At the r2SCAN+rVV10 level, Ca2In2Bi3 (space group C2/m) shows a volume of the conventional unit cell (Z = 2) of 460.0 Å³.

According to DFT-PBE, Hf2WMoSi4 (space group Pmm2) has a volume of the conventional unit cell of 129.9 Å³ and a number of formula units Z of 1.

According to revTPSS, Ti4Rh4Bi3As (space group P-43m) has a volume of the conventional unit cell (Z = 1) of 228.2 Å³.

According to DFT (LDA), In4P2AsSb (space group P-42m) has a volume of the conventional unit cell of 221.4 Å³, a number of formula units Z of 1 and a volume per atom of 27.67 Å³.